DFT results

Na2Ba2BiSb (space group P-6m2, hexagonal) by r2SCAN+rVV10 shifted to the HSE06 gap → computed optical absorption onset relative to Eg 0.54 eV, energy at which direct absorption first reaches 10 per micrometre 1.79 eV, 589 nm absorption coefficient due to k-conserving transitions 22 per μm, limiting efficiency of a 0.5-micrometre-thick solar cell based on the direct absorption spectrum 14.0 %
Ca2ZnBiAs (space group P21/m, monoclinic) by r2SCAN shifted to the HSE06 gap+SOC → computed optical absorption onset relative to Eg 0.17 eV, energy at which direct absorption first reaches 10 per micrometre 1.62 eV, 589 nm absorption coefficient due to k-conserving transitions 32 per μm, limiting efficiency of a 0.5-micrometre-thick solar cell based on the direct absorption spectrum 15.9 %
NiV3(PO4)6 (space group P1, triclinic) by r2SCAN+U shifted to the HSE06 gap → computed optical absorption onset relative to Eg 0.07 eV, energy at which direct absorption first reaches 10 per micrometre 2.45 eV, 589 nm absorption coefficient due to k-conserving transitions 3.1 per μm, limiting efficiency of a 0.5-micrometre-thick solar cell based on the direct absorption spectrum 22.2 %
PtSiP (space group Pbca, orthorhombic) by r2SCAN shifted to the HSE06 gap → computed optical absorption onset relative to Eg 0.56 eV, energy at which direct absorption first reaches 10 per micrometre 1.48 eV, 589 nm absorption coefficient due to k-conserving transitions 34 per μm, limiting efficiency of a 0.5-micrometre-thick solar cell based on the direct absorption spectrum 12.9 %
Sc2Se3 (space group P21/m, monoclinic) by r2SCAN+rVV10 shifted to the HSE06 gap → computed optical absorption onset relative to Eg 0.36 eV, energy at which direct absorption first reaches 10 per micrometre 2.54 eV, 589 nm absorption coefficient due to k-conserving transitions 0.95 per μm, limiting efficiency of a 0.5-micrometre-thick solar cell based on the direct absorption spectrum 17.8 %
ordered TlGa0.5Al0.5S2 (space group I-4, tetragonal) by r2SCAN shifted to the HSE06 gap+SOC → computed optical absorption onset relative to Eg 0.43 eV, energy at which direct absorption first reaches 10 per micrometre 3.43 eV, 589 nm absorption coefficient due to k-conserving transitions 0.00 per μm, limiting efficiency of a 0.5-micrometre-thick solar cell based on the direct absorption spectrum 5.4 %
CsK4CuSb2 (space group R-3m, rhombohedral) by r2SCAN+rVV10 shifted to the HSE06 gap → computed optical absorption onset relative to Eg 0.54 eV, energy at which direct absorption first reaches 10 per micrometre 2.38 eV, 589 nm absorption coefficient due to k-conserving transitions 0.92 per μm, limiting efficiency of a 0.5-micrometre-thick solar cell based on the direct absorption spectrum 14.7 %
BiGa2SbO8 (space group Cmmm, orthorhombic) by r2SCAN shifted to the HSE06 gap → computed optical absorption onset relative to Eg 0.67 eV, energy at which direct absorption first reaches 10 per micrometre 3.52 eV, 589 nm absorption coefficient due to k-conserving transitions 0.073 per μm, limiting efficiency of a 0.5-micrometre-thick solar cell based on the direct absorption spectrum 11.0 %
PtSc7Cl12 (space group R-3, rhombohedral) by r2SCAN shifted to the HSE06 gap → computed optical absorption onset relative to Eg 0.09 eV, energy at which direct absorption first reaches 10 per micrometre 1.31 eV, limiting efficiency of a 0.5-micrometre-thick solar cell based on the direct absorption spectrum 25.3 %
Tl2CdSiTe4 (space group I-42m, tetragonal) by r2SCAN+rVV10 shifted to the HSE06 gap → computed optical absorption onset relative to Eg 0.55 eV, energy at which direct absorption first reaches 10 per micrometre 2.02 eV, 589 nm absorption coefficient due to k-conserving transitions 11 per μm, limiting efficiency of a 0.5-micrometre-thick solar cell based on the direct absorption spectrum 18.6 %
MgMo2O2(PO4)2 (space group P1, triclinic) by r2SCAN+U shifted to the HSE06 gap → computed optical absorption onset relative to Eg 0.00 eV, energy at which direct absorption first reaches 10 per micrometre 1.97 eV, limiting efficiency of a 0.5-micrometre-thick solar cell based on the direct absorption spectrum 21.9 %
TlRu(HF2)F4 (space group P1, triclinic) by r2SCAN shifted to the HSE06 gap → computed optical absorption onset relative to Eg 0.98 eV, energy at which direct absorption first reaches 10 per micrometre 4.87 eV, 589 nm absorption coefficient due to k-conserving transitions 0.00 per μm, limiting efficiency of a 0.5-micrometre-thick solar cell based on the direct absorption spectrum 1.8 %
BaCa2SbP (space group P4mm) by r2SCAN+rVV10 shifted to the HSE06 gap → computed optical absorption onset relative to Eg 0.13 eV, energy at which direct absorption first reaches 10 per micrometre 2.57 eV, 589 nm absorption coefficient due to k-conserving transitions 0.00 per μm, limiting efficiency of a 0.5-micrometre-thick solar cell based on the direct absorption spectrum 15.0 %
RbBaZnF6 (space group Imma, orthorhombic) by r2SCAN shifted to the HSE06 gap → computed optical absorption onset relative to Eg 0.29 eV, energy at which direct absorption first reaches 10 per micrometre 2.32 eV, 589 nm absorption coefficient due to k-conserving transitions 1.4 per μm, limiting efficiency of a 0.5-micrometre-thick solar cell based on the direct absorption spectrum 20.4 %
V2Ru3Ge2 (space group R3m, rhombohedral) by r2SCAN shifted to the HSE06 gap → computed optical absorption onset relative to Eg 0.74 eV, energy at which direct absorption first reaches 10 per micrometre 1.78 eV, 589 nm absorption coefficient due to k-conserving transitions 56 per μm, limiting efficiency of a 0.5-micrometre-thick solar cell based on the direct absorption spectrum 12.6 %
KLiCd3O4 (space group Cm) by r2SCAN shifted to the HSE06 gap → computed optical absorption onset relative to Eg 0.03 eV, energy at which direct absorption first reaches 10 per micrometre 2.76 eV, 589 nm absorption coefficient due to k-conserving transitions 1.9 per μm, limiting efficiency of a 0.5-micrometre-thick solar cell based on the direct absorption spectrum 20.8 %
Sb2Te3 (space group C2/m, monoclinic) by r2SCAN+rVV10 shifted to the HSE06 gap → computed optical absorption onset relative to Eg 0.18 eV, energy at which direct absorption first reaches 10 per micrometre 1.17 eV, 589 nm absorption coefficient due to k-conserving transitions 87 per μm, limiting efficiency of a 0.5-micrometre-thick solar cell based on the direct absorption spectrum 13.9 %
C4H10N8O6Sr (space group P-1, triclinic) by r2SCAN+rVV10 shifted to the HSE06 gap → computed optical absorption onset relative to Eg 0.05 eV, energy at which direct absorption first reaches 10 per micrometre 3.02 eV, 589 nm absorption coefficient due to k-conserving transitions 0.00 per μm, limiting efficiency of a 0.5-micrometre-thick solar cell based on the direct absorption spectrum 4.7 %
C18H14N2O2S2 (space group P21/c, monoclinic) by r2SCAN+rVV10 shifted to the HSE06 gap → computed optical absorption onset relative to Eg 0.00 eV, energy at which direct absorption first reaches 10 per micrometre 2.68 eV, 589 nm absorption coefficient due to k-conserving transitions 0.00 per μm, limiting efficiency of a 0.5-micrometre-thick solar cell based on the direct absorption spectrum 8.2 %
C24H30N8O6S2 (space group P-1, triclinic) by r2SCAN+rVV10 shifted to the HSE06 gap → computed optical absorption onset relative to Eg 0.79 eV, energy at which direct absorption first reaches 10 per micrometre 3.23 eV, 589 nm absorption coefficient due to k-conserving transitions 0.00 per μm, limiting efficiency of a 0.5-micrometre-thick solar cell based on the direct absorption spectrum 4.7 %
FrSnSb (space group P63mc, hexagonal) by r2SCAN+rVV10 shifted to the HSE06 gap → computed optical absorption onset relative to Eg 0.08 eV, energy at which direct absorption first reaches 10 per micrometre 1.75 eV, 589 nm absorption coefficient due to k-conserving transitions 25 per μm, limiting efficiency of a 0.5-micrometre-thick solar cell based on the direct absorption spectrum 10.1 %
YS2Cl2 (space group P-1) by r2SCAN+rVV10 shifted to the HSE06 gap → computed optical absorption onset relative to Eg 0.11 eV, energy at which direct absorption first reaches 10 per micrometre 3.51 eV, 589 nm absorption coefficient due to k-conserving transitions 0.00 per μm, limiting efficiency of a 0.5-micrometre-thick solar cell based on the direct absorption spectrum 4.9 %
Sr3PbSe4 (space group Pmmm, orthorhombic) by r2SCAN shifted to the HSE06 gap+SOC → computed optical absorption onset relative to Eg 0.05 eV, energy at which direct absorption first reaches 10 per micrometre 2.21 eV, 589 nm absorption coefficient due to k-conserving transitions 2.2 per μm, limiting efficiency of a 0.5-micrometre-thick solar cell based on the direct absorption spectrum 21.7 %
BiRuTe (space group P21/c, monoclinic) by r2SCAN shifted to the HSE06 gap+SOC → computed optical absorption onset relative to Eg 0.12 eV, energy at which direct absorption first reaches 10 per micrometre 1.26 eV, 589 nm absorption coefficient due to k-conserving transitions 42 per μm, limiting efficiency of a 0.5-micrometre-thick solar cell based on the direct absorption spectrum 23.6 %